GGA-PBEsol run on hexagonal perovskite NiBaO₃, (0001) biaxial strain, ε = +1% (remark: doubtful) finished: average high-frequency dielectric constant = 6.231, long-wavelength refractive index n∞ averaged over polarisation directions = 2.496
SG4 run on tetragonal Cs₂SF₄Cl₂ (#87) finished: average high-frequency dielectric constant = 2.472, long-wavelength refractive index n∞ averaged over polarisation directions = 1.572, signed birefringence (nε − nω) = 0.197
GGA-PBEsol run on In3Ga2AlP6 (Pmm2) (remark: doubtful) finished: average high-frequency dielectric constant = 10.54, orientation-averaged phonon thermal conductivity at 300 K = 27.64 W m⁻¹ K⁻¹, orientation-averaged phonon thermal conductivity at 300 K for isotopically pure material = 28.01 W m⁻¹ K⁻¹, long-wavelength refractive index n∞ averaged over polarisation directions = 3.247
LDA run on orthorhombic PbSnSrTe₃ (#44) (remark: doubtful) finished: average high-frequency dielectric constant = 17.96, long-wavelength refractive index n∞ averaged over polarisation directions = 4.237
AM05 run on Mg3Zn2Te5 (I-4m2), +2.25% uniaxial strain along [001] finished: average high-frequency dielectric constant = 6.740, long-wavelength refractive index n∞ averaged over polarisation directions = 2.596, signed birefringence (nε − nω) = -0.043
GGA-PBEsol run on PbF3 (Fm-3m) finished: average high-frequency dielectric constant = 3.140, long-wavelength refractive index n∞ averaged over polarisation directions = 1.772, signed birefringence (nε − nω) = 0.000, wavenumber of the lowest-lying optical phonon at the Brillouin zone centre (negative if imaginary) = -33.51 cm-1
GGA-PBEsol run on tetragonal In₂O₃ (#114) (remark: doubtful) finished: average high-frequency dielectric constant = 4.915, long-wavelength refractive index n∞ averaged over polarisation directions = 2.217 [measured: In2O3 (Ia-3): electronic permittivity 3.95, refractive index 2.043 (single crystal, at 800 nm)]
GGA-PBEsol run on tetragonal Zn₄SSeTe₂ (#111) (remark: doubtful) finished: average high-frequency dielectric constant = 8.122, orientation-averaged phonon thermal conductivity at 300 K = 10.71 W m⁻¹ K⁻¹, κL perpendicular to c at 300 K = 10.94 W m⁻¹ K⁻¹, κL,c(300 K) = 10.25 W m⁻¹ K⁻¹, orientation-averaged phonon thermal conductivity at 300 K for isotopically pure material = 11.08 W m⁻¹ K⁻¹, long-wavelength refractive index n∞ averaged over polarisation directions = 2.850